DFT results

According to r2SCAN+D4, rhombohedral Sb2TeSe2 [R-3m] has an interlayer sliding barrier of 2.53 meV Å⁻² and an energy barrier for interlayer sliding at the more resistant gap if two exist of 2.53 meV Å⁻². According to r2SCAN+rVV10, trigonal bismuth trichloride [P-31m] has a splitting of the top two valence bands of 0.05 eV. According to DFT-r2SCAN, Cu4Si [I4/m] has a modulus of elasticity in shear of 59 GPa and an elastic modulus (E) of 157 GPa. According to r2SCAN+U, NiNbSbO6 [P42nm] has a magnetic moment of 0.00 μB per atom. At the DFT-PBEsol level, orthorhombic cerium monosilicide [Pnma] shows a ΔEf of -0.63 eV/atom. At the DFT-r2SCAN level, ScFe4Sn6 [I-42m] shows a dNN(Fe–Fe) of 2.42 Å, a nearest-neighbour bond length d(Fe–Sn) of 2.61 Å and a nearest-neighbour bond length d(Sc–Sn) of 3.12 Å. At the DFT-HSE06 level, the neutral V_Se defect (site 3 of 3) in a sheet of Ga2In2Se3Te (supercell size: 32 atoms) (remark: doubtful) shows an ionization energy of 5.88 eV. At the DFT-r2SCAN level, tetragonal SnHg2GeP4 [I-4] shows a min. optical phonon freq. at Γ (imag. as negative) of 37.63 cm^-1. According to DFT-r2SCAN, cubic Rh7Mg4As6 [Im-3m] (anion: As) has an energy change on hydrolysis to give AsH3 of -1.41 eV per H₂O. At the DFT-r2SCAN level, Sc4AgZnAl2 [R-3m] shows a Vzz at the Al nucleus of -0.04 ×10²¹ V/m², an EFG asymmetry (Al) of 0.00, an Al quadrupolar coupling magnitude of 0.154 MHz and a highest-frequency Al NQR line of 0.046 MHz. At the r2SCAN+rVV10 level, monoclinic tantalum(V) oxybromide [P21/m] shows an incompressibility of 27 GPa. At the DFT-r2SCAN level, orthorhombic Ga4RhLa [Cmcm] shows a hyperbolic spectral bandwidth Δ(ħω) of 0.00 eV and an average interband ε₂ between 800 and 2500 nm of 46. According to rev-vdW-DF2, W2NbS2Se2Te2 [P3m1] has a theoretical band gap of 0.00 eV. According to r2SCAN shifted to the HSE06 gap, rhombohedral NbScBa2S6 [R-3m] has a static refractive index n(0) of 3.13, an ion-clamped dielectric constant of 9.79, a n at 589 nm of 3.17, a Δn (long-wavelength limit) of 0.052, a double refraction for 589 nm light of 0.556 and a photon energy at which the direct absorption coefficient reaches 1 μm⁻¹ of 1.12 eV. According to DFT-PBEsol, the (11-21) face of hexagonal Pb3BaLi2 [P6/mmm] has a surface formation energy of 0.54 J/m^2. According to DFT-r2SCAN, monoclinic NiCr3N [P21/m] has a Cr 3d projected DOS at the Fermi level (states/eV per Cr atom) of 0.59, a Ni 3d projected DOS at the Fermi level (states/eV per Ni atom) of 0.62 and a N 2p projected DOS at the Fermi level (states/eV per N atom) of 0.14.